Computed values

Calculations on CoCuAl₃ (P3m1, trigonal) with PBEsol yield a phonon contribution to the resistivity at room temperature along the best-conducting axis of 5.74 micro-ohm cm, a ρ_max/ρ_min over crystal directions of 1.62, a ρ_ph(77 K) from Ziman's resistivity formula of 0.55 micro-ohm cm, a phonon-limited temperature coefficient of resistivity α (300 K) of 0.410 % per K, a Drude transport lifetime τ_tr at room temperature of 33.6 fs and a plasma frequency (PBEsol) of 4.70 eV.